{"compound": "RbB2F7", "space_group": "C2", "method": "r2SCAN0", "unit cell volume [Å³]": 382.4, "number of atoms in the cell": 20}
{"compound": "LiCaP", "space_group": "P6_3/mmc", "method": "r2SCANh", "cell volume (Z = 2) [Å³]": 115.4, "volume per atom [Å³]": 19.24}
{"compound": "NaMgSb", "space_group": "P4/nmm", "method": "r2SCAN", "unit cell volume [Å³]": 164.6, "number of atoms in the cell": 6}
{"compound": "Na4SiSe4", "space_group": "P-421c", "method": "r2SCAN+rVV10", "volume of the conventional unit cell [Å³]": 446.0, "number of formula units Z": 2, "volume per atom [Å³]": 24.78}
{"compound": "Y2SbO2", "space_group": "I4/mmm", "method": "r2SCAN+rVV10", "volume of the unit cell [Å³]": 193.8, "number of formula units Z": 2, "volume per atom [Å³]": 19.38}
{"compound": "B1 neodymium monosulfide", "method": "SCAN", "cell volume V (8 atoms) [Å³]": 190.3}
{"compound": "BaEuO2", "space_group": "R-3m", "method": "r2SCAN", "unit cell volume (hexagonal axes) [Å³]": 219.6, "number of atoms in the cell": 12, "volume per atom [Å³]": 18.30}
{"compound": "Fe3Co2Ge3", "space_group": "Cmcm", "method": "r2SCAN", "unit cell volume [Å³]": 396.8, "number of atoms in the cell": 32}
{"compound": "BaCuTeO6", "space_group": "P312", "method": "MACE-MPA-0 (machine-learned potential)", "cell volume (9 atoms) [Å³]": 138.0}
{"compound": "NdRh2Sn4", "space_group": "Pnma", "method": "r2SCAN", "cell volume V (Z = 4) [Å³]": 600.0}
{"compound": "yttrium heptatantalate", "space_group": "P-6c2", "method": "HSE06", "unit-cell volume [Å³]": 662.0, "number of formula units Z": 2, "volume per atom [Å³]": 12.26}
{"compound": "SnSTe", "space_group": "P3m1", "method": "r2SCAN+rVV10", "unit cell volume (Z = 1) [Å³]": 82.96, "volume per atom [Å³]": 27.65}